According to PBEsol, the (210) surface of RuBe2Si (P4/mmm) has a surface energy σ of 2.10 J/m^2.
At the r²SCAN level, GaV4C3(10-10) surface (P63/mmc, No. 194) (Ga (out of V2GaC2) termination above 2 V (out of V4C2), 2 C (out of V2GaC2), V2Ga (out of V2GaC2), V2C2 (out of V4C2), V2C2 (out of V2GaC2) and V2GaC2) shows a surface energy σ of 2.02 J/m^2.
At the r²SCAN level, PtCo4(121) surface (I4/m, No. 87) shows a surface energy σ of 2.00 J/m^2.
At the r²SCAN level, OsMn3V4(102) surface (Pmmm, No. 47) shows a surface energy σ of 2.66 J/m^2.
At the r²SCAN level, A15 AuZr3(211) surface (Zr termination above ZrAu) shows a surface energy σ of 1.83 J/m^2.
At the r²SCAN level, BeNiMn2(112) surface (P4/nmm, No. 129) shows a surface energy σ of 1.89 J/m^2.
According to HSE06, Bi2Zn2Ba(100) surface (I4/mmm, No. 139) (7.5 Å film) (remark: doubtful: it includes the strain energy of another functional's geometry) has a surface energy σ of 0.40 J/m^2.
According to r²SCAN+SOC, the (100) surface of La2RhAl4Ge2 (I4/mmm) (8.5 Å film) (remark: doubtful: it includes the strain energy of another functional's geometry) has a surface energy σ of 1.22 J/m^2.
According to r²SCAN, Y3LaO6(111) surface (Ia-3, No. 206) (3 O termination above 6 O) has a surface energy σ of 0.93 J/m^2.
At the r²SCAN level, Al2Rh(210) surface (Fd-3m, No. 227) shows a surface energy σ of 1.87 J/m^2.
According to r²SCAN, the (001) surface of CuAu-ordered AgInSe2 (P-4m2) has a surface energy σ of 0.21 J/m^2.
According to PBEsol, Mo4W2NbTa2(100) surface (C2/m, No. 12) (6.4 Å film) has a surface energy σ of 3.61 J/m^2.